r2SCAN+rVV10 gives monoclinic CuAuBr2Cl2 (C2/c) an ionization potential of the 2D sheet of 6.30 eV, an electron affinity E_EA of the free-standing monolayer of 5.85 eV, a monolayer thickness between outermost atomic centers of 2.87 Å, an interlayer distance in the bulk crystal of 5.98 Å and a closest atomic contact between neighboring layers of 3.59 Å.